1. TiPtPd2 (P4/mmm): r²SCAN lowest optical phonon at the zone centre (negative if imaginary) 119.5 cm⁻¹, mean linear thermal expansion coefficient at 300 K 10.09 10⁻⁶/K, mean Grüneisen parameter at 300 K 2.488, heat capacity at constant pressure at 300 K 98.00 J/(mol K), entropy at 298.15 K 139.04 J/(mol K)
2. orthorhombic Ga₂Al₃Sb₅ (Imm2, orthorhombic): PET-OMAD-S (machine-learned potential) lowest optical phonon at the zone centre (negative if imaginary) 48.84 cm⁻¹, mean linear thermal expansion coefficient at 300 K 4.011 10⁻⁶/K, mean Grüneisen parameter at 300 K 0.444, heat capacity at constant pressure at 300 K 232.1 J/(mol K), entropy at 298.15 K 356.7 J/(mol K)
3. rhombohedral Al₄PAs₂Sb (R3m, rhombohedral): PBEsol lowest optical phonon at the zone centre (negative if imaginary) 46.37 cm⁻¹, mean linear thermal expansion coefficient at 300 K 4.018 10⁻⁶/K, mean Grüneisen parameter at 300 K 0.539, heat capacity at constant pressure at 300 K 176.40 J/(mol K), entropy at 298.15 K 219.12 J/(mol K)
4. ikunolite (Bi₄S₃): PBEsol lowest optical phonon at the zone centre (negative if imaginary) 26.11 cm⁻¹, mean linear thermal expansion coefficient at 300 K 15.20 10⁻⁶/K, mean Grüneisen parameter at 300 K 1.228, heat capacity at constant pressure at 300 K 172.69 J/(mol K), entropy at 298.15 K 314.09 J/(mol K)
5. Sc2S3 (R-3c): PET-OMAD-S (machine-learned potential) lowest optical phonon at the zone centre (negative if imaginary) 112.5 cm⁻¹, mean linear thermal expansion coefficient at 300 K 8.311 10⁻⁶/K, mean Grüneisen parameter at 300 K 1.138, heat capacity at constant pressure at 300 K 113.80 J/(mol K), entropy at 298.15 K 135.30 J/(mol K); vs measured: Sc2S3 (Fddd): standard entropy = 29.5 cal/(mol K) (298 K)
6. cubic MgLa₂Al (Fm3̄m, cubic): PBEsol lowest optical phonon at the zone centre (negative if imaginary) 123.4 cm⁻¹, mean linear thermal expansion coefficient at 300 K 11.85 10⁻⁶/K, mean Grüneisen parameter at 300 K 1.077, heat capacity at constant pressure at 300 K 98.84 J/(mol K), entropy at 298.15 K 160.56 J/(mol K)
7. Ba2AlNbO6 (P4/mmm): PBEsol lowest optical phonon at the zone centre (negative if imaginary) 59.15 cm⁻¹, mean linear thermal expansion coefficient at 300 K 10.95 10⁻⁶/K, mean Grüneisen parameter at 300 K 2.089, heat capacity at constant pressure at 300 K 205.7 J/(mol K), entropy at 298.15 K 214.4 J/(mol K)
8. cubic ScZrRu₂ (Fm3̄m, cubic): r²SCAN lowest optical phonon at the zone centre (negative if imaginary) 182.2 cm⁻¹, mean linear thermal expansion coefficient at 300 K 7.068 10⁻⁶/K, mean Grüneisen parameter at 300 K 1.614, heat capacity at constant pressure at 300 K 95.24 J/(mol K), entropy at 298.15 K 120.80 J/(mol K)
9. tetragonal GaB₄P₄Sb (I4̄, tetragonal): r²SCAN lowest optical phonon at the zone centre (negative if imaginary) 172.9 cm⁻¹, mean linear thermal expansion coefficient at 300 K 3.850 10⁻⁶/K, mean Grüneisen parameter at 300 K 0.779, heat capacity at constant pressure at 300 K 172.0 J/(mol K), entropy at 298.15 K 147.5 J/(mol K)
10. Ba2ZrTiO6 (Fm-3m): PBEsol lowest optical phonon at the zone centre (negative if imaginary) 112.1 cm⁻¹, mean linear thermal expansion coefficient at 300 K 8.897 10⁻⁶/K, mean Grüneisen parameter at 300 K 1.807, heat capacity at constant pressure at 300 K 209.6 J/(mol K), entropy at 298.15 K 232.7 J/(mol K)
11. rhombohedral CaCdO₂ (R3̄m, rhombohedral): PET-OMAD-S (machine-learned potential) lowest optical phonon at the zone centre (negative if imaginary) 132.0 cm⁻¹, mean linear thermal expansion coefficient at 300 K 12.45 10⁻⁶/K, thermal expansion coefficient across the c axis at 300 K 5.569 10⁻⁶/K, thermal expansion coefficient along the c axis at 300 K 26.21 10⁻⁶/K, mean Grüneisen parameter at 300 K 1.663, heat capacity at constant pressure at 300 K 88.32 J/(mol K)
12. A15 V₃Ni: PBEsol lowest optical phonon at the zone centre (negative if imaginary) 147.6 cm⁻¹, mean linear thermal expansion coefficient at 300 K 7.193 10⁻⁶/K, mean Grüneisen parameter at 300 K 1.467, heat capacity at constant pressure at 300 K 95.68 J/(mol K), entropy at 298.15 K 108.28 J/(mol K)